First-principles data

1. cubic zirconium nitride: r2SCAN+D4 E_f -2.01 eV per atom [experimental value: formation enthalpy = -87 kcal/mol (298 K)]
2. V₄O₁₃As₂ in P1: r²SCAN E_f -2.13 eV per atom